First-principles data

Ca5Ga6O14 [Cmc21, no. 36], conduction-band electrons | r²SCAN + spin-orbit coupling | highest power factor over relaxation time (300 K) 2.6 ×10¹⁰ W/(m K² s) | highest power factor over relaxation time (600 K) 7.2 ×10¹⁰ W/(m K² s) | highest power factor over relaxation time (900 K) 13 ×10¹⁰ W/(m K² s)
CaB2C2 [I4/mcm] | r2SCAN | percent change of axes for 1 percent of volume (a) 0.15 | percent change of axes for 1 percent of volume (c) 0.70
HfZrPt2Pd4 [P4/mmm] | TPSS (remark: doubtful: it includes the strain energy of another functional's geometry) | energy of formation -0.94 eV per atom
hafnium in copper | r2SCAN | slope of the stacking-fault energy -1.235 mJ/m² per at.% | stacking-fault energy of the pure metal 51.074 mJ/m² | volume added per dissolved atom 10.767 Å³
RbNiUSe3 [Cmcm] | r²SCAN+rVV10 | quadrupole coupling size (Ni) 22.8 MHz | highest NQR line (Ni) 12.3 MHz
Pt2Pd8Sn [C2/m, no. 12], (001) face, 17.8 Å thick layer | r²SCAN+rVV10 | density of states within about 0.2 eV of the Fermi level 1.252 states/eV per atom
Al0.5Sc0.5B2 [P6/mmm], random alloy | r2SCAN | volume 9.2 Å³ per atom
CrTiGeO6 [P42nm] | r²SCAN+U | electrons per atom (filled shells, Ge 4p) 0.9 | band centre from the valence band top (filled shells, Ge 4p) -5.26 eV | electrons per atom (filled shells, O 2p) 4.9 | band centre from the valence band top (filled shells, O 2p) -3.13 eV
Au2AgGa2 [P-3m1, no. 164] | HSE06 (remark: doubtful: it relaxed to a cell whose proportions differ from the given one's by over 8%) | lowest optical phonon at the zone centre (negative if imaginary) 61.22 cm⁻¹
carbon disulfide [Cmce, no. 64], at p = 1.5 GPa | r²SCAN+rVV10 | hole mass (harmonic mean over directions) 0.847 m_e
AgCuGa2Se4 [I-4, no. 82] | HSE06 | energy of formation -0.60 eV per atom
ZnRh2Se4 [Fd-3m], Br on Se's site, in the growth that favours it most | r²SCAN with HSE06 band edges (remark: further charges may be stable) | formation energy with Fermi level in mid gap 0.74 eV
MoCo2Ga [I4/mmm, no. 139] | PBEsol | density of states within about 0.4 eV of the Fermi level 0.974 states/eV per atom | spin polarisation near the Fermi level 6.44 % | largest spin moment on one atom 0.163 μB
CoNi [I41/amd, no. 141], Co-site Pt, 1 out of 16 | r2SCAN | lattice constant a 3.574 Å | lattice constant c 6.768 Å | mean distance from the doped site to its 12 nearest neighbours 2.533 Å | change in volume per atom 1.722 %
chalcopyrite CuBSe2, (100) in-plane biaxial strain of -4.5% | HSE06 | lowest optical phonon at the zone centre (negative if imaginary) 60.09 cm⁻¹
CoIr [P4/mmm, no. 123] | r2SCAN | field gradient's asymmetry (Co) 0.00
EuRhIn2 [Cmcm, no. 63], 151Eu Mössbauer spectroscopy | r2SCAN | isomer shift against EuF3 (Eu) -7.6 mm/s | quadrupole coupling (Eu) 11.96 mm/s | field gradient Vzz (Eu) 9.51 ×10²¹ V/m² | field gradient's asymmetry (Eu) 0.78
Sr2Ca3Mg3 [Immm, no. 71] | r2SCAN | resistivity times mean free path along worst axis 48.0 ×10⁻¹⁶ Ω m² | spin polarisation of current 11 %
AgRuO3 [R-3c, no. 167] | r²SCAN and HSE06 | electronic permittivity 8.96 | refractive index 2.99 | birefringence 0.691 | reflectance below the gap 0.249 | electronic polarisability 11.0 Å³ per formula unit | highest polar longitudinal frequency 673 cm-1
Pd2Pt [I4/mmm, no. 139] | r2SCAN | states at Fermi level with spin-orbit coupling 1.58 per eV per atom
NaCuPdF6 [P42nm, no. 102] | r²SCAN+U | energy above hull 50 meV/atom | density 4.56 g/cm³
Ag2PtZrO5 [Pnma, no. 62] | r2SCAN | net moment 0.00 μB per atom
pyrochlore indium disilicate, In-site Hg, 1 out of 8 | PBEsol | substitution energy 4.58 eV
RbCaSbI6 [P312, no. 149], (0001) in-plane biaxial strain of +1.5% | r2SCAN | volume 48.9 Å³ per atom
ScAgBi2 [P4/mmm, no. 123] | r2SCAN | electrons per atom (filled shells, Bi 6p) 3.6 | band centre from the Fermi level (filled shells, Bi 6p) -3.16 eV
Hf4NiAs [I422, no. 97], (310) face, non-spin-polarized | r2SCAN | work function 3.78 eV
Sc2In4O9 [P-3c1, no. 165] | r2SCAN | mean phonon frequency (Sc) 281 cm-1 | mean phonon frequency (In) 173 cm-1 | mean phonon frequency (O) 422 cm-1
rhodarsenide (Rh2As) | r2SCAN | nearest neighbours (Rh–As) 2.38 Å
CaIrZnGe [R3m] | r2SCAN | states at Fermi level with spin-orbit coupling 0.36 per eV per atom
LiTlPbCl6 [P-31c, no. 163] | r²SCAN+rVV10 | field gradient Vzz (Pb) -0.80 ×10²¹ V/m² | field gradient's asymmetry (Pb) 0.00 | field gradient Vzz (Cl) 13.1 ×10²¹ V/m² | field gradient's asymmetry (Cl) 0.59 | quadrupole coupling size (Cl) 25.9 MHz | highest NQR line (Cl) 13.7 MHz
Sr4Zn3In [I4/mmm, no. 139] | r2SCAN | mean Bader basin volume (Sr) 22.1 Å³ | mean Bader basin volume (Zn) 36.8 Å³ | mean Bader basin volume (In) 45.2 Å³
Ca2TaMoO6 [P21/c, no. 14] | r²SCAN+U | bulk modulus 174 GPa